First-principles data

| compound | symmetry | method | remark | result |
|---|---|---|---|---|
| Hf2Si | P6_3/mmc, no. 194 | r2SCAN meta-GGA | - | magnetic moment 0.00 μB per formula unit |
| litidionite (KNaCuSi4O10) | - | r2SCAN+U | - | magnetic moment 1.00 μB per formula unit |
| GeSe | R-3m | r2SCAN+rVV10 | - | total magnetization 0.00 μB per formula unit |
| CrTc2O8 | C2/m, no. 12 | r2SCAN+rVV10 | - | total magnetic moment 0.00 μB/formula unit |
| SmTeBr | Pnma, no. 62 | r2SCAN meta-GGA | 4f moments left out | net magnetic moment 0.00 μB/formula unit |
| RuCo2Ni | Cm, no. 8 | optPBE-vdW | another spin order may be lower | magnetic moment 2.77 μB/formula unit |
| CdTe | Pnma, no. 62 | r2SCAN+rVV10 | - | magnetic moment 0.00 μB per formula unit |
| Cr4OF11 | P1, no. 1 | r2SCAN+U | - | total magnetization 11.00 μB per formula unit |
| CaBr2 | C2/c, no. 15 | r2SCAN+rVV10 | - | total spin moment 0.00 μB per formula unit |
| Cs2K4Pd3C6 | C2/m | r2SCAN meta-GGA | - | net magnetic moment 0.00 μB per formula unit |
| B2 NpSe | - | HSE06 hybrid DFT | another spin order may be lower | net moment 4.97 μB/formula unit |
| Sc3ZrN4 | Cmmm | r2SCAN meta-GGA | - | total spin moment per formula unit 0.00 μB |
| MnS | R-3m | r2SCAN+rVV10 | - | total magnetic moment 0.00 μB/formula unit |
| La3Mn2N3P2 | I4/mmm, no. 139 | vdW-DF2 | another spin order may be lower | net magnetic moment 3.36 μB/formula unit |
| Fe3Co3RhAs | R-3m, no. 166 | r2SCAN meta-GGA | - | net magnetic moment 15.63 μB/formula unit |
| ZnSnS2 | P3m1, no. 156 | r2SCAN+rVV10 | - | total magnetization 0.00 μB per formula unit |
| Ta5MoB4 | Pmmm, no. 47 | DFT (PBE) | - | total magnetic moment per formula unit 0.00 μB |
| ZnAu2Br3Cl | Ima2, no. 46 | r2SCAN+rVV10 | - | total magnetic moment 0.00 μB/formula unit |
| Ni4Sb3Te5 | R3, no. 146 | r2SCAN meta-GGA | - | magnetic moment per formula unit 0.00 μB |
| Ta2CoAu | P4/nmm | r2SCAN meta-GGA | - | total magnetic moment 0.00 μB/formula unit |
| Sr4BiMoH4 | Cmmm | optB88-vdW | another spin order may be lower | total magnetic moment 4.81 μB per formula unit |
| CaPbFe2O5 | Amm2 | r2SCAN meta-GGA | - | magnetic moment 0.00 μB per formula unit |
| Cu7AsS6 | P2_13, no. 198 | r2SCAN meta-GGA | - | total magnetic moment 0.00 μB per formula unit |
| Y3Fe2Zn | P4/mmm, no. 123 | r2SCAN meta-GGA | another spin order may be lower | magnetic moment 3.61 μB per formula unit |